When AgInTeSe [Cc, #9] is calculated with HSE06 with spin–orbit coupling, the intrinsic carrier density at 600 K is 3.4e+15 per cm³ and the intrinsic carrier density at 900 K is 1e+17 per cm³.
We ran r2SCAN with spin–orbit coupling on KCuHfS₃ [Cmcm, #63] (remark: The undoped crystal's own electrons and holes change the coefficient by 10 μV/K or more up to 10¹⁸ per cm³ at 900 K, and the second set's often at heavier doping and lower temperature too. Those values hang on the gap, and on giving electrons and holes the same relaxation time. r2SCAN usually makes a gap too narrow. HSE06 gives these bands a gap of 1.64 eV) and found that its intrinsic carrier density at 600 K is 1.2e+16 per cm³ and its intrinsic carrier density at 900 K is 5.3e+17 per cm³.
When pseudocubic Si₃P₄ [P4̄3m, #215] is calculated with HSE06 with spin–orbit coupling, the intrinsic carrier density at 600 K is 7e+15 per cm³ and the intrinsic carrier density at 900 K is 3.9e+17 per cm³.
When Ba2AgSi3 [Fddd] is calculated with r2SCAN with spin–orbit coupling (remark: The undoped crystal's own electrons and holes change the coefficient by 10 μV/K or more up to 10¹⁹ per cm³ at 300 K, up to 10²⁰ at 600 K and up to 10²¹ at 900 K, and the second set's often at heavier doping and lower temperature too. Those values, of which some even have their sign reversed, hang on the gap, and on giving electrons and holes the same relaxation time. r2SCAN usually makes a gap too narrow), the intrinsic carrier density at 300 K is 9.5e+18 per cm³, the intrinsic carrier density at 600 K is 7.3e+19 per cm³ and the intrinsic carrier density at 900 K is 1.9e+20 per cm³.
We ran HSE06 with spin–orbit coupling on GaSe₂ [P1̄, #2] and found that its intrinsic carrier density at 900 K is 3.8e+16 per cm³.
When copper palladium nitride (PdCu₃N) [Pm3̄m, #221] is calculated with r2SCAN with spin–orbit coupling (remark: The undoped crystal's own electrons and holes change the coefficient by 10 μV/K or more up to 10²⁰ per cm³ at 300 K, up to 10²¹ at 600 K and up to 10²¹ at 900 K, and the second set's often at heavier doping and lower temperature too. Those values, of which some even have their sign reversed, hang on the overlap, and on giving electrons and holes the same relaxation time. r2SCAN can close a real gap. HSE06 gives these bands no gap), the intrinsic carrier density at 300 K is 1.1e+20 per cm³, the intrinsic carrier density at 600 K is 2.1e+20 per cm³ and the intrinsic carrier density at 900 K is 3.6e+20 per cm³.
We ran r2SCAN with spin–orbit coupling on half-Heusler ZrRhSb (remark: The undoped crystal's own electrons and holes change the coefficient by 10 μV/K or more up to 10¹⁸ per cm³ at 900 K, and the second set's often at heavier doping and lower temperature too. Those values hang on the gap, and on giving electrons and holes the same relaxation time. HSE06 gives these bands a gap of 1.49 eV) and found that its intrinsic carrier density at 600 K is 1.3e+15 per cm³ and its intrinsic carrier density at 900 K is 1.4e+17 per cm³.
When Sr₂AuSb [Fm3̄m, #225] is calculated with r2SCAN with spin–orbit coupling (remark: The undoped crystal's own electrons and holes change the coefficient by 10 μV/K or more up to 10¹⁸ per cm³ at 600 K and up to 10¹⁹ at 900 K, and the second set's often at heavier doping and lower temperature too. Those values hang on the gap, and on giving electrons and holes the same relaxation time. r2SCAN usually makes a gap too narrow. HSE06 gives these bands a gap of 0.70 eV), the intrinsic carrier density at 600 K is 1.1e+17 per cm³ and the intrinsic carrier density at 900 K is 2.4e+18 per cm³.